Computed values

Q: What does HSE06 + spin-orbit coupling give for n-type carriers in Nb3O6Zr (#148)?
A: The maximum PF/τ at 300 K is 12 ×10¹⁰ W/(m K² s), the maximum PF/τ at 600 K is 12 ×10¹⁰ W/(m K² s) and the maximum PF/τ at 900 K is 10 ×10¹⁰ W/(m K² s).

Q: What does HSE06 + spin-orbit coupling give for n-type carriers in rhombohedral Ba2BiO6Sb?
A: The highest power factor normalised by the relaxation time at 300 K with a Seebeck coefficient of magnitude no less than 100 microvolts per K is 9.0 ×10¹⁰ W/(m K² s).

Task: estimate the r²SCAN + spin-orbit coupling result for hole carriers in BeMgS2 (#8).
Answer: maximum PF/τ at 300 K 10 ×10¹⁰ W/(m K² s), maximum PF/τ at 600 K 27 ×10¹⁰ W/(m K² s) and maximum PF/τ at 900 K 48 ×10¹⁰ W/(m K² s)

Task: estimate the r²SCAN + spin-orbit coupling result for n-type carriers in AsSeSi (#52).
Answer: maximum PF/τ at 300 K 19 ×10¹⁰ W/(m K² s), maximum PF/τ at 600 K 30 ×10¹⁰ W/(m K² s) and maximum PF/τ at 900 K 42 ×10¹⁰ W/(m K² s)

Q: What does HSE06 + spin-orbit coupling give for hole carriers in Bi2In2Se5 (#164)?
A: The maximum PF/τ at 300 K is 2.6 ×10¹⁰ W/(m K² s), the maximum PF/τ at 600 K is 5.3 ×10¹⁰ W/(m K² s) and the maximum PF/τ at 900 K is 5.4 ×10¹⁰ W/(m K² s).

Q: What does HSE06 + spin-orbit coupling give for holes in Mg4TeSe2S (P-4m2)?
A: The maximum PF/τ at 300 K is 30 ×10¹⁰ W/(m K² s), the maximum PF/τ at 600 K is 49 ×10¹⁰ W/(m K² s) and the maximum PF/τ at 900 K is 57 ×10¹⁰ W/(m K² s).

Q: What does r²SCAN + spin-orbit coupling give for electrons in Na2SiO2(OH)2·4H2O (P-1)?
A: The maximum PF/τ at 300 K is 3.0 ×10¹⁰ W/(m K² s), the maximum PF/τ at 600 K is 8.3 ×10¹⁰ W/(m K² s) and the maximum PF/τ at 900 K is 15 ×10¹⁰ W/(m K² s).

Task: estimate the HSE06 + spin-orbit coupling result for holes in NaSb (P21/c).
Answer: maximum PF/τ at 300 K 12 ×10¹⁰ W/(m K² s), maximum PF/τ at 600 K 24 ×10¹⁰ W/(m K² s) and maximum PF/τ at 900 K 30 ×10¹⁰ W/(m K² s)

Task: estimate the r²SCAN + spin-orbit coupling result for holes in hexagonal Na3Bi (P63/mmc) (remark: The undoped crystal's own electrons and holes change the coefficient by 10 μV/K or more up to 10¹⁹ per cm³ at 300 K, up to 10²⁰ at 600 K and up to 10²⁰ at 900 K, and the second set's often at heavier doping and lower temperature too. Those values, of which some even have their sign reversed, hang on the gap, and on giving electrons and holes the same relaxation time. r2SCAN can close a real gap).
Answer: maximum PF/τ at 300 K 6.1 ×10¹⁰ W/(m K² s), maximum PF/τ at 600 K 18 ×10¹⁰ W/(m K² s) and maximum PF/τ at 900 K 31 ×10¹⁰ W/(m K² s)

Task: estimate the HSE06 + spin-orbit coupling result for n-type carriers in S3SnSr2 (#71).
Answer: maximum PF/τ at 300 K 28 ×10¹⁰ W/(m K² s), maximum PF/τ at 600 K 74 ×10¹⁰ W/(m K² s) and maximum PF/τ at 900 K 110 ×10¹⁰ W/(m K² s)

Task: estimate the HSE06 + spin-orbit coupling result for electrons in Zr2NiP2 (P63/mmc).
Answer: maximum PF/τ at 600 K 15 ×10¹⁰ W/(m K² s) and maximum PF/τ at 900 K 26 ×10¹⁰ W/(m K² s)

Task: estimate the r²SCAN + spin-orbit coupling result for n-type carriers in antiperovskite OSnSr3 (#221) (remark: The undoped crystal's own electrons and holes change the coefficient by 10 μV/K or more up to 10¹⁹ per cm³ at 300 K, up to 10¹⁹ at 600 K and up to 10²⁰ at 900 K, and the second set's often at heavier doping and lower temperature too. Those values, of which some even have their sign reversed, hang on the gap, and on giving electrons and holes the same relaxation time. r2SCAN usually makes a gap too narrow. HSE06 gives these bands no gap).
Answer: maximum PF/τ at 300 K 3.9 ×10¹⁰ W/(m K² s), maximum PF/τ at 600 K 10 ×10¹⁰ W/(m K² s) and maximum PF/τ at 900 K 18 ×10¹⁰ W/(m K² s)